DFT results

tetragonal HgRb2O2 (I4/mmm, #139), temperature: 300 K | r²SCAN | median mean free path of heat-carrying phonons 15 nm | median v_g of heat-carrying phonons 1.4 km/s | median phonon scattering time for heat-carrying modes 11 ps
triclinic C22H32N12O10Zn (P-1, #2) | r2SCAN+rVV10 | minimum Zn–O interatomic distance 2.04 angstrom
monoclinic Cs2SiSe4 (C2/m, #12) | time-dependent r2SCAN | main EELS peak energy (TDDFT) 20.0 eV
hexagonal In2RhMg6 (P-62m, #189) | r²SCAN | width of the hyperbolic frequency range 0.00 eV | average interband contribution to Im(ε) in the 800–2500 nm range 50
monoclinic Sc6As5P (C2/m, #12) | r²SCAN | bulk modulus B_0 93 GPa
orthorhombic C3H7NNiO7 (P2_12_12_1, #19) | r2SCAN+U+rVV10 | energy above the convex hull 217 meV/atom | mass density 2.05 g/cm^3
rhombohedral Cu2IrBa (R3m, #160) | r²SCAN | mean Bader atomic volume of barium 28.8 Å3 | mean Bader atomic volume of iridium 25.7 Å3 | mean Bader atomic volume of copper 16.6 Å3
monoclinic IrNd3O7 (P2_1/c, #14) | r²SCAN | mean Bader atomic volume of neodymium 16.3 Å3 | mean Bader atomic volume of iridium 11.6 Å3 | mean Bader atomic volume of oxygen 13.3 Å3
monoclinic TaScCa2O6(10-1) (P2_1/m, #11), CaO2-terminated, with Ca beneath | r²SCAN | surface energy per unit area 1.15 J/m2
trigonal MgO (P3m1, #156), fixed ZnO cell | r²SCAN | mean nearest-neighbour distance 1.974 angstrom | mean distance between the magnesium site and the 4 closest atoms 1.976 angstrom
monoclinic Al2CoFe (P2/m, #10), double counting: fixed, bands: pbesol, kelvin: 600 | PBEsol+DMFT at 600 K with a fixed double counting, paramagnetic | paramagnetic DMFT band gap 0.0 eV | ratio of the DMFT effective mass to the band mass 1.99 | Sommerfeld coefficient γ per formula unit from DMFT 17.5 mJ/(mol K²) | largest PM-state long-lived site magnetic moment along one axis calculated with DMFT 0.79 μB | largest single-axis instantaneous local moment from dynamical mean-field theory 1.83 μB
rhombohedral ordered Hg0.8Zn0.2Se0.4Te0.6 (R3m, #160), -3% equibiaxial strain in (11-20) | LC-ωPBE+SOC | ΔE vs. the undeformed cell 16.56 meV/atom | mean in-plane stress σ_∥ (positive = tensile) -2.976 GPa